Computed values

r2SCAN meta-GGA run on Pr-Au-Zn compound PrAu4Zn2 (#139) (remark: 4f moments left out) finished: magnetic moment = 0.00 μB/formula unit